r2SCAN predicts that monoclinic W$_{2}$PrRbO$_{8}$ [C2/c, no. 15] (remark: 4f levels left out) has an energy above hull of 0.0 meV/atom, a density of 7.02 g/cm³ and a formation energy with spin-orbit coupling of -2.721 eV/atom.

r2SCAN+rVV10 predicts that triclinic C$_{8}$H$_{8}$N$_{2}$O$_{2}$ [P-1, no. 2] has an energy above hull of 374 meV/atom, a cohesive energy of 4.85 eV/atom and a density of 1.58 g/cm³.

r2SCAN+U gives monoclinic TiLiCs$_{2}$F$_{6}$ [C2/m, no. 12] an energy above hull of 20 meV/atom and a density of 4.11 g/cm³.

r2SCAN predicts that monoclinic Sn$_{13}$O$_{10}$F$_{6}$ [C2/c, no. 15] has an energy above hull of 76 meV/atom, a cohesive energy of 4.26 eV/atom, a density of 4.93 g/cm³ and a formation energy with spin-orbit coupling of -1.628 eV/atom.